Task: estimate the r²SCAN+rVV10 result for W(110) on a rock salt-type TiN(001) substrate.
Answer: interfacial cleavage energy 3.24 J m-2, effective work of adhesion min(W_sep, 2γ_metal) 3.24 J m-2, contact angle (CA) 100 ° and equilibrium interfacial distance d0 2.12 angstrom

Q: What does r²SCAN+rVV10 give for the cubic KBr(100)/hexagonal BaAgSb(10-10) interface?
A: The work of separation (WoS) is 0.350 J m-2, the shortest distance across the interface is 2.70 angstrom and the dipole-induced potential shift at the interface is -1.92 eV.

Q: What does r²SCAN+rVV10 give for the cubic Ca3SnO(110)/orthorhombic SnWO4(110) interface?
A: The work of separation (WoS) is 1.58 J m-2 and the shortest distance across the interface is 2.26 angstrom.

Q: What does r²SCAN+rVV10 give for F-43m SiC(110) on R-3m Bi2Te3(0001)?
A: The work of separation (WoS) is 0.51 J m-2, the shortest distance across the interface is 2.23 angstrom and the dipole-induced potential shift at the interface is 0.46 eV.

Task: estimate the r²SCAN+rVV10 result for the rhombohedral B13C2(01-12)/tetragonal TiH2(101) interface.
Answer: work of separation (WoS) 2.97 J m-2, shortest distance across the interface 1.21 angstrom and junction contact potential 0.84 eV

Q: What does r²SCAN+rVV10 give for the tetragonal SrHCl(001)/tetragonal BaTiO3(100) interface?
A: The work of separation (WoS) is 0.728 J m-2, the shortest distance across the interface is 2.59 angstrom and the dipole-induced potential shift at the interface is -0.569 eV.

Q: What does r²SCAN+rVV10 give for the cubic ZrMo2(111)/monoclinic TiS3(10-1) interface (remark: this method failed a lab check: work of separation)?
A: The work of separation (WoS) is 3.99 J m-2.

Q: What does r²SCAN+rVV10 give for Im-3m Mo(111) on I4/mmm NbPd3(101)?
A: The work of separation (WoS) is 5.11 J m-2, the shortest distance across the interface is 2.58 angstrom and the junction contact potential is -0.0822 eV.